DFT results

When a B interstitial defect (B_i) in Nb10C7 [C2/m, no. 12] is calculated with r2SCAN, the binding energy of one added B atom is 1.52 eV, the volume that one added B atom takes up is 2.6 Å³ and the change of the cell's net moment with one B atom added is 0.00 μB.